First-principles data

According to r²SCAN, orthorhombic CrAgAl₂ (Pmma, No. 51) has a magnetic moment of 0.00 μ_B/atom.